r2SCAN+U run on scheelite-type terbium chromate(V) finished: Neel point ignoring 4f magnetism = 5.9 K, mean-field ordering temperature excluding 4f moments = 8.3 K, θCW without 4f moments = 6.3 K, spin-wave bandwidth = 9.5 meV, spin-wave velocity vsw (maximum) = 0.67 km s⁻¹, velocity of the slowest spin waves = 0.54 km s⁻¹